Calculated properties

Lu8Fe2InGa5 (I4/mmm, No. 139) by r2SCAN meta-GGA → near-Fermi-level density of states (DOS, window half-width ≈ 0.4 eV) 0.399 states/eV per atom
Sc5MgAl4 (P4/mmm, No. 123) by r2SCAN meta-GGA → d_NN(Sc–Al) 2.92 Å, d_NN(Sc–Mg) 3.07 Å
TiV2Ta3Ge3 (Amm2, No. 38) by DFT (PBEsol) → cell parameter a 3.457 Å, unit-cell edge length b 11.70 Å, length of lattice vector c 6.825 Å, density 10.95 g cm⁻³, mean nearest-neighbour (NN) spacing 2.549 Å, minimum distance from Ti to its nearest neighbors 2.483 Å
cubic BaF2 (Fm-3m, No. 225), CaF2-type starting structure by HSE06+BSE → E_b (lowest direct exciton) 1.278 eV, lowest bright exciton energy 7.564 eV, refractive index at 589 nm including excitonic effects 1.626; vs expt.: refractive index 1.474 (CaF2 structure, at 589 nm)